DFT results

| Crystal | Space group | Case | Method | Remark | Result |
|---|---|---|---|---|---|
| Ni2TeO6 | P4_2/mnm | - | r²SCAN+U | - | site moments (Ni) 1.20 μB |
| ZrRh (010) surface | Cmcm | top layer Rh, then Zr | r²SCAN | - | work function 3.9 eV |
| Ag6AuBi | P-6m2 | - | r²SCAN | - | electrons per atom (filled shells, Ag 4d) 9.9; band centre from the Fermi level (filled shells, Ag 4d) -4.84 eV; electrons per atom (filled shells, Au 5d) 9.8; band centre from the Fermi level (filled shells, Au 5d) -4.11 eV; electrons per atom (filled shells, Bi 6s) 1.9; band centre from the Fermi level (filled shells, Bi 6s) -11.25 eV |
| SrLa2HfO6 | R3 | - | r²SCAN | - | mean phonon frequency (Sr) 157 cm-1; mean phonon frequency (La) 132 cm-1; mean phonon frequency (Hf) 157 cm-1; mean phonon frequency (O) 368 cm-1 |
| Fr8Pd4SbAs3 | Imm2 | - | PET-MAD-S 1.6 (machine-learned potential) | - | transverse speed of sound in a polycrystal 0.936 km/s; elastic Debye temperature 93.91 K |
| VPt8 | I4/mmm | - | r²SCAN | - | bulk modulus 273 GPa |
| niobium(IV) sulfide (NbS2) | Cmcm | - | HSE06 | - | sizes of the largest moments within atomic spheres (Nb) 0.49 μB |
| 1L-CH/1L-W0.25Mo0.75Se2 | - | - | r²SCAN+rVV10 with HSE06 band edges | this method failed a lab check: barrier for holes | hole barrier from the lower sheet into the upper -0.137 eV |
| PbZrO4 | I4_1/a | conduction-band electrons | r²SCAN + SOC | - | highest power factor over relaxation time (300 K) 2.6 ×10¹⁰ W/(m K² s); highest power factor over relaxation time (600 K) 8.1 ×10¹⁰ W/(m K² s); highest power factor over relaxation time (900 K) 19 ×10¹⁰ W/(m K² s) |
| RhCuZn6 | Pmm2 | - | r²SCAN | - | plasma frequency 6.30 eV; rms Fermi velocity 8.66 ×10⁵ m/s; resistivity times mean free path 11.3 ×10⁻¹⁶ Ω m²; lowest plasma frequency 4.78 eV; highest plasma frequency 7.95 eV; resistivity times mean free path along best axis 7.47 ×10⁻¹⁶ Ω m² |
| YHfRh | C2/m | - | r²SCAN | - | resistivity times mean free path along worst axis 36.0 ×10⁻¹⁶ Ω m²; spin polarisation of current 5 % |
| Mn15Si26 | I-42d | - | BEEF-vdW | - | formation energy -0.4 eV per atom |